When CaGd2ThAs4 in R-3m is calculated with r2SCAN+rVV10, the volume of the conventional unit cell (hexagonal axes, 24 atoms) is 631.9 Å³.

When Sc4Sb2PTe in P4/mmm is calculated with r2SCAN+SOC, the conventional cell volume (8 atoms) is 190.2 Å³.

We ran DFT (PBEsol) on NbWO5 in Amm2 and found that its cell volume (Z = 2) is 188.5 Å³.

When VMo3 in Immm is calculated with DFT (PBEsol), the volume of the conventional unit cell is 117.6 Å³, the number of atoms in the cell is 8 and the volume per atom is 14.70 Å³.

When Y3Te4 in I4/mmm is calculated with r2SCAN+rVV10, the conventional cell volume is 453.2 Å³, the number of atoms in the cell is 14 and the volume per atom is 32.37 Å³.

When GaB2N2P in P3m1 is calculated with MN15, the cell volume V is 114.9 Å³ and the number of formula units Z is 2.

When CdSiBr6 in R-3 is calculated with optB88-vdW, the unit cell volume (hexagonal axes, 24 atoms) is 651.0 Å³ and the volume per atom is 27.13 Å³.

We ran PET-MAD-S 1.6 (machine-learned potential) on CdZnSeTe in R3m and found that its cell volume (hexagonal axes) is 344.0 Å³ and its number of formula units Z is 3.

When ZnSiN2 in P4_12_12 is calculated with DFT (r2SCAN), the volume of the unit cell is 169.9 Å³ and the number of formula units Z is 4.

When MgSeS in Cm is calculated with DFT (LDA), the cell volume is 130.2 Å³ and the number of formula units Z is 2.

When Ti2Ru4SnSi in I4_1/amd is calculated with r2SCAN+rVV10, the unit cell volume is 453.1 Å³ and the number of formula units Z is 4.

When CdSn5O6 in P4mm is calculated with PBE+D3(BJ), the unit cell volume (Z = 1) is 211.4 Å³.

We ran DFT (r2SCAN) on MgZr2N3 in Pnma and found that its cell volume V is 277.7 Å³ and its number of formula units Z is 4.

We ran PET-OMat-S (machine-learned potential) on In5Ga2AsSb6 in R3m and found that its unit cell volume (hexagonal axes) is 1414 Å³ and its number of formula units Z is 3.

When Hf2Zr2Ir2CoNi in P-4m2 is calculated with hybrid DFT (HSE06), the volume of the unit cell is 136.6 Å³ and the number of atoms in the cell is 8.

When Ni4In7Sb in R3m is calculated with DFT (PBE), the unit-cell volume (hexagonal axes, 36 atoms) is 732.7 Å³.

We ran HISS on TaNbPt4Al6 in I4/mmm and found that its unit cell volume is 361.6 Å³, its number of formula units Z is 2 and its volume per atom is 15.06 Å³.

When BaRh3Ga2 in P6/mmm is calculated with DFT (r2SCAN), the volume of the unit cell (Z = 1) is 109.8 Å³.

When GeCl2 in Pnma is calculated with rev-vdW-DF2, the volume of the unit cell is 298.6 Å³, the number of formula units Z is 4 and the volume per atom is 24.88 Å³.

We ran DFT (PBEsol) on hexagonal Laves phase Be2Fe and found that its volume of the conventional unit cell is 99.61 Å³, its number of formula units Z is 4 and its volume per atom is 8.301 Å³.

When ordered Cd0.5Zn0.5O in P3m1 is calculated with DFT (LDA), the unit cell volume is 214.7 Å³, the number of atoms in the cell is 16 and the volume per atom is 13.42 Å³.

When A15 V3Ir is calculated with BLYP, the volume of the conventional unit cell is 113.3 Å³ and the number of formula units Z is 2.

When Mn4C2PSe in P-6m2 is calculated with MACE-MPA-0 (machine-learned potential), the cell volume is 88.28 Å³, the number of formula units Z is 1 and the volume per atom is 11.04 Å³.

When Ga2SiTe in I-42d is calculated with r2SCAN+rVV10, the unit cell volume (16 atoms) is 407.8 Å³.